Q: What does r²SCAN give for In$_{4}$PAsSb$_{2}$ (Cm)?
A: The unit cell volume (16 atoms) is 497.0 Å³.